PET-MAD-S 1.6 (machine-learned potential) run on AlGaN2 [P4/mmm] finished: unit cell volume = 35.25 Å³, number of formula units Z = 1, volume per atom = 8.813 Å³
r2SCAN meta-GGA run on MnIr4CuGe2 [P4/mmm] (remark: not the ground state) finished: unit cell volume (Z = 1) = 109.6 Å³
SevenNet-0 (machine-learned potential) run on NaRbBi2O4 [C2] finished: unit cell volume = 353.7 Å³, number of formula units Z = 2
r2SCAN meta-GGA run on V2ReH [I-4m2] finished: unit cell volume (8 atoms) = 86.64 Å³, volume per atom = 10.83 Å³
r2SCAN meta-GGA run on In5AlNAs5 [Cm] finished: unit cell volume (Z = 2) = 597.9 Å³
r2SCAN+D3(BJ) run on CN2OSe2 [P2_12_12_1] finished: unit cell volume (Z = 4) = 436.1 Å³
DFT (PBEsol) run on iron (Fe) [Fm-3m] (remark: doubtful) finished: unit cell volume (4 atoms) = 39.48 Å³
r2SCAN meta-GGA run on palladium sulfate (PdSO4) [C2/c] finished: unit cell volume = 341.0 Å³, number of atoms in the cell = 24, volume per atom = 14.21 Å³
r2SCAN meta-GGA run on CaPdBi [Pnma] finished: unit cell volume = 290.0 Å³, number of atoms in the cell = 12
SevenNet-l3i5 (machine-learned potential) run on HfZrC2 [P4/mmm] finished: unit cell volume (4 atoms) = 51.50 Å³, volume per atom = 12.87 Å³
r2SCAN meta-GGA run on Nb7Au [P4/mmm] finished: unit cell volume = 143.2 Å³, number of formula units Z = 1
DFT (PBEsol) run on AlB2-type ScB2 [P6/mmm] finished: unit cell volume (3 atoms) = 29.57 Å³
GAM run on La2CuAuZn4Ge2 [Amm2] finished: unit cell volume (Z = 2) = 412.6 Å³
PET-MAD-S 1.6 (machine-learned potential) run on Ta3Nb3C2N4 [Cm] finished: unit cell volume = 260.3 Å³, number of formula units Z = 2, volume per atom = 10.84 Å³
r2SCAN meta-GGA run on Ba2Nb5HO9 [P4/mmm] finished: unit cell volume = 214.9 Å³, number of atoms in the cell = 17
MS-PBEl run on hexagonal tantalum disilicide finished: unit cell volume (9 atoms) = 129.6 Å³
PET-OMat-S (machine-learned potential) run on ZrSi2O6 [C2] finished: unit cell volume = 295.0 Å³, number of atoms in the cell = 18
HSE12s run on TiCo3B2 [P6/mmm] (remark: doubtful: the cell isn't fully relaxed) finished: unit cell volume (6 atoms) = 57.51 Å³
r2SCAN meta-GGA run on Sc4Zr2Ge3C3 [C2/c] finished: unit cell volume = 803.0 Å³, number of formula units Z = 4, volume per atom = 16.73 Å³
r2SCAN meta-GGA run on Ta2W2Mo [I4mm] finished: unit cell volume (Z = 2) = 165.5 Å³
DFT (PBEsol) run on FeCo2Te4 [C2/m] finished: unit cell volume = 262.1 Å³, number of formula units Z = 2, volume per atom = 18.72 Å³
r2SCAN meta-GGA run on Ta2Al [I4/mcm] finished: unit cell volume (12 atoms) = 205.0 Å³, volume per atom = 17.08 Å³
r2SCAN meta-GGA run on FrGa(SO4)2 [P-3] finished: unit cell volume = 184.1 Å³, number of atoms in the cell = 12
PET-OMAD-S (machine-learned potential) run on Be3ZnSeTe3 [R3m] finished: unit cell volume (hexagonal axes) = 533.2 Å³, number of formula units Z = 3
MACE-MPA-0 (machine-learned potential) run on Mg2TiO4 [I4/mmm] finished: unit cell volume (14 atoms) = 160.5 Å³
DFT (PBEsol) run on Au2In2SnBi [Cm] finished: unit cell volume = 298.1 Å³, number of formula units Z = 2, volume per atom = 24.84 Å³
r2SCAN meta-GGA run on cubic silicon diarsenide finished: unit cell volume (12 atoms) = 222.0 Å³
DFT-LDA run on CoIn4 [Im-3m] finished: unit cell volume (10 atoms) = 213.3 Å³
PET-OMAD-S (machine-learned potential) run on Mg3Cu3P4 [P-43m] finished: unit cell volume (10 atoms) = 174.3 Å³, volume per atom = 17.43 Å³
r2SCAN+rVV10 run on LaTiAs2 [Pbcm] finished: unit cell volume = 1881 Å³, number of formula units Z = 20
r2SCAN+rVV10 run on BaBi2O4 [C2/m] finished: unit cell volume (Z = 4) = 528.9 Å³
MACE-MPA-0 (machine-learned potential) run on PdAuSn4Sb4 [C222] finished: unit cell volume = 523.9 Å³, number of formula units Z = 2